Ta-Nb-Mn compound Ta2NbMn3 (space group P4/mmm, tetragonal)
functional: r2SCAN meta-GGA
volume-normalised absorption cross-section of a small spherical particle in water over 400–700 nm: 6.8 μm²/μm³
volume-normalised absorption cross-section of a small spherical particle in water over 700–1350 nm: 2.0 μm²/μm³